Computed values

With r2SCAN, we obtain for monoclinic Sc6AsP2S3 [#12] an absorption of a small sphere in water (400 to 700 nm) of 13 μm²/μm³ and an absorption of a small sphere in water (700 to 1350 nm) of 20 μm²/μm³. With r2SCAN+rVV10, we obtain for tetragonal BiYSr [#139] an absorption of a small sphere in water (400 to 700 nm) of 9.9 μm²/μm³ and an absorption of a small sphere in water (700 to 1350 nm) of 7.3 μm²/μm³.